First-principles data

Crystal  Space group  Theory  Result
Sn3PO4F3  R3  vdW-DF-cx  volume of the unit cell (hexagonal axes) 525.1 Å³; number of formula units Z 3
FeB2  P6/mmm  CHGNet 0.3.0 (machine-learned potential)  conventional cell volume (3 atoms) 21.87 Å³
hcp Lu  -  DFT (PBEsol)  volume of the conventional unit cell (2 atoms) 55.20 Å³
LiMgSc6Zr4N12  Fmm2, #42  r2SCAN meta-GGA  unit cell volume 1102 Å³; number of formula units Z 4; volume per atom 11.48 Å³
Hg2Mg2Se3Te  P-4m2  DFT (PBEsol)  cell volume 230.6 Å³; number of formula units Z 1
Cd2Hg2TeSSe2  Pm  DFT (PBEsol)  cell volume V 232.9 Å³; number of atoms in the cell 8
Hf2NbInC  P4/mmm, #123  HSE06 hybrid DFT  unit cell volume (5 atoms) 88.12 Å³
BaPbHf2O6  P4/mmm, #123  r2SCAN meta-GGA  unit cell volume 143.4 Å³; number of formula units Z 1
MgY2Ni9  R3m, #160  DFT (PBEsol)  cell volume V (hexagonal axes) 480.4 Å³; number of atoms in the cell 36
La3GeSe2  Immm, #71  r2SCAN meta-GGA  unit cell volume 354.0 Å³; number of atoms in the cell 12
Cu2BeSiS4  I-42m, #121  r2SCAN meta-GGA  volume of the conventional unit cell (Z = 2) 265.6 Å³
SnV3S5Te3  P3m1, #156  r²SCAN+D3(BJ)  volume of the conventional unit cell (Z = 1) 258.5 Å³
KLaTi2O6  Amm2, #38  MACE-MPA-0 (machine-learned potential)  cell volume 245.5 Å³; number of formula units Z 2
As  Pm-3m, #221  DFT-LDA  volume of the conventional unit cell (1 atom) 19.13 Å³
CrCoB3  Cmcm, #63  r2SCAN meta-GGA  volume of the conventional unit cell 153.4 Å³; number of atoms in the cell 20
MgScZn3  Cmcm, #63  DFT (PBEsol)  conventional cell volume (20 atoms) 340.4 Å³